Cu2HfZr3 (P2/m); PBE; cell volume 231.9 Å³; number of formula units Z 2
Pd7Si2Sn (I4/mmm); r²SCAN; cell volume 311.0 Å³; number of formula units Z 2
As2N2OSTh4 (C222); HSE06; cell volume (20 atoms) 423.6 Å³; volume per atom 21.18 Å³
Co8P8Se3Te5 (P1); PBEsol; cell volume (24 atoms) 373.8 Å³; volume per atom 15.57 Å³
Pb2ZnO3 (C2/m); PBEsol; cell volume 454.3 Å³; number of atoms in the cell 24; volume per atom 18.93 Å³
AsCaLi (P-6m2); LDA; cell volume 60.57 Å³; number of atoms in the cell 3
CrMgMnO4 (C2/c); r²SCAN+U; cell volume 296.2 Å³; number of atoms in the cell 28
EuIn2 (Imma); r²SCAN; cell volume (12 atoms) 338.3 Å³